First-principles data

Task: estimate the G0W0 from r²SCAN result for Ba$_{3}$V$_{4}$O$_{13}$ (C2/c).
Answer: theoretical G₀W₀ gap 5.47 eV

Q: What does G0W0 from r²SCAN give for Y3TaO7 (C2221)?
A: The theoretical G₀W₀ gap is 5.81 eV.